Calculated properties

PBEsol+DMFT run on Fe₂Hf₃Si₄ (C2/m) finished: electronic heat capacity coefficient γ = 11.610 mJ/(mol K²)
PBEsol+DMFT run on Fe6GaGe2 (P-62m) finished: electronic heat capacity coefficient γ = 202.05 mJ/(mol K²)
PBEsol+DMFT run on MnCoB2 (Pmc21), at 6 GPa finished: electronic heat capacity coefficient γ = 16.900 mJ/(mol K²)
PBEsol+DMFT run on Sc₆RuSe₂ (P-62m) finished: electronic heat capacity coefficient γ = 17.622 mJ/(mol K²)
PBEsol+DMFT run on Sc₃CoIn (P6₃/mmc), -0.8% strain applied along the [1-100] axis finished: electronic heat capacity coefficient γ = 13.490 mJ/(mol K²)
PBEsol+DMFT run on ZrTi₅Sn₂O (Cm) finished: electronic heat capacity coefficient γ = 27.396 mJ/(mol K²)
PBEsol+DMFT run on Hf₅TiN₅ (C2/m) finished: electronic heat capacity coefficient γ = 9.98 mJ/(mol K²)
PBEsol+DMFT run on Zr₂NbVN₄ (P1) finished: electronic heat capacity coefficient γ = 8.968 mJ/(mol K²)
PBEsol+DMFT run on Cr₄N (Cmmm) finished: electronic heat capacity coefficient γ = 20.690 mJ/(mol K²)
PBEsol+DMFT run on TaTiRu₆ (Pmm2) finished: electronic heat capacity coefficient γ = 23.088 mJ/(mol K²)
PBEsol+DMFT run on VPt₂SSe₅ (P3m1), at the lattice parameters of TaPt₂SSe₅ finished: electronic heat capacity coefficient γ = 41.607 mJ/(mol K²)
PBEsol+DMFT run on YTi₂Ga₄ (I4/mmm) finished: electronic heat capacity coefficient γ = 18.494 mJ/(mol K²)
PBEsol+DMFT run on MgNi2In (P4/mmm) finished: electronic heat capacity coefficient γ = 6.308 mJ/(mol K²)
PBEsol+DMFT run on Ti₃WAlCo (Amm2) finished: electronic heat capacity coefficient γ = 11.394 mJ/(mol K²)
PBEsol+DMFT run on ScIrCoSi (F-43m) finished: electronic heat capacity coefficient γ = 26.284 mJ/(mol K²)
PBEsol+DMFT run on Pt3Pd (I4/mmm) finished: electronic heat capacity coefficient γ = 18.780 mJ/(mol K²)
PBEsol+DMFT run on ScNb₂Pt₆Ni₃ (C2/m) finished: electronic heat capacity coefficient γ = 25.49 mJ/(mol K²)
PBEsol+DMFT run on HfNbN₂ (P6₃/mmc), at the lattice parameters of HfZrN₂ finished: electronic heat capacity coefficient γ = 6.224 mJ/(mol K²)
PBEsol+DMFT run on TaW₂Mo (Imm2) finished: electronic heat capacity coefficient γ = 3.536 mJ/(mol K²)
PBEsol+DMFT run on PdNO₂Br₆ (Cmmm), P = 1.5 GPa finished: electronic heat capacity coefficient γ = 23.66 mJ/(mol K²)
PBEsol+DMFT run on CoGe (Pnma), (010) in-plane biaxial strain of -2% finished: electronic heat capacity coefficient γ = 5.106 mJ/(mol K²)
PBEsol+DMFT run on TaW5Mo4 (P4/mmm) finished: electronic heat capacity coefficient γ = 11.24 mJ/(mol K²)
PBEsol+DMFT run on Y₃Fe₂Co₆Ni (R-3m) finished: electronic heat capacity coefficient γ = 161.5 mJ/(mol K²)
PBEsol+DMFT run on Zr2MoAu (P4/mmm) finished: electronic heat capacity coefficient γ = 8.052 mJ/(mol K²)